Computed values

We ran r2SCAN+rVV10 on CsSCN [Pnma] and found that its volume of the conventional unit cell (16 atoms) is 406.9 Å³ and its volume per atom is 25.43 Å³.